{"compound": "GeP2", "space_group": "Pbam", "system": "C on P's site, site 4h at 0.05 0.9 0.5", "method": "r2SCAN+rVV10 with HSE06 band edges", "unpaired-spin count for q = 0": 1, "unpaired-spin count for q = -1": 0.00}
{"compound": "CdGeAsP", "space_group": "I212121, No. 24", "system": "Co at the Ge position", "method": "r2SCAN with HSE06 band edges", "unpaired-spin count for q = +1": 0.00, "unpaired-spin count for q = 0": 1, "unpaired-spin count for q = -2": 3}